DFT results

## ordered Cd0.25Zn0.75Te (space group No. 215), electrons
PBEsol on HSE06 bands+SOC results
drift mobility at 300 K: 1200 cm²/Vs
μw (300 K): 50 cm²/Vs
diffusion coefficient D at 300 K: 31 cm²/s
carrier momentum relaxation time τm at T = 300 K: 89 fs
acoustic-mode share of the electrical resistance to the nearest 5 per cent: 5
transport effective mass at 300 K: 0.13 m_e

## ordered Hf0.5Zr0.5O2 (space group No. 4), holes
PBEsol on HSE06 bands+SOC results
drift mobility at 300 K: 8.7 cm²/Vs
μw (300 K): 36 cm²/Vs
diffusion coefficient D at 300 K: 0.22 cm²/s
carrier momentum relaxation time τm at T = 300 K: 10 fs
acoustic-mode share of the electrical resistance to the nearest 5 per cent: 10
transport effective mass at 300 K: 2.1 m_e